compound	symmetry	method	remark	net magnetic moment [μB/formula unit]
Mg4BaSi3	P4/mmm, no. 123	r2SCAN+rVV10	-	0.00
VTa3	Pm-3n, no. 223	r2SCAN meta-GGA	-	0.00
Sr2RbCsF6	R32, no. 155	r2SCAN meta-GGA	-	0.00
FrMnCl3	P63/mmc	DD-PBE0	not the ground state	5.0